Computed values

Calculations on hafnium carbide (Hf3C2) in Fddd with r2SCAN yield a magnetic moment of 0.00 μB/formula unit.

With r2SCAN, we obtain for dysprosium ruthenium silicide (DyRuSi2) in Pbcm (remark: 4f moments left out) a magnetic moment of 0.00 μB/formula unit.

With LDA, we obtain for hafnium iron antimonide (HfFeSb) in P6_3mc (remark: another spin order may be lower) a magnetic moment of 0.87 μB/formula unit.

With r2SCAN, we obtain for RbF·H2O in C2/m a magnetic moment of 0.00 μB/formula unit.

Calculations on the Mn-Fe-Co compound MnFe2Co in I4/mmm with HSE06 (remark: doubtful: it relaxed to a cell whose proportions differ from the given one's by over 8%) yield a magnetic moment of 11.88 μB/formula unit.

With r2SCAN, we obtain for SiBr3F in Pnma a magnetic moment of 0.00 μB/formula unit.

Calculations on PrHI2 in P63/mmc with rVV10 (remark: another spin order may be lower) yield a magnetic moment of 2.0 μB/formula unit.

Calculations on the Co-Ni-Sn compound Co3Ni3Sn2 in R3m with BEEF-vdW (remark: another spin order may be lower) yield a magnetic moment of 4.40 μB/formula unit.

Calculations on cesium silver zirconium telluride (Cs2Ag2ZrTe4) in C222 with PBE yield a magnetic moment of 0.00 μB/formula unit.

With r2SCAN+rVV10, we obtain for Pb4Se3S in P4/mmm a magnetic moment of 0.00 μB/formula unit.

With r2SCAN, we obtain for rubidium scandium zirconium oxide (RbScZr2O6) in P-31m a magnetic moment of 0.00 μB/formula unit.

With BEEF-vdW, we obtain for Ni3Co in P63/mmc a magnetic moment of 3.70 μB/formula unit.

With HSE06, we obtain for the Mn-Fe-Pt compound Mn2FePt9 in P-3m1 (remark: another spin order may be lower) a magnetic moment of 15.46 μB/formula unit.

With PBEsol+U, we obtain for cubic perovskite SrNiO3 (remark: doubtful) a magnetic moment of 0.00 μB/formula unit.

Calculations on Mo3IrO8 in R-3 with r2SCAN (remark: another spin order may be lower) yield a magnetic moment of 5.00 μB/formula unit.

Calculations on cesium potassium strontium silicide (CsKSrSi4) in P2_13 with r2SCAN yield a magnetic moment of 0.00 μB/formula unit.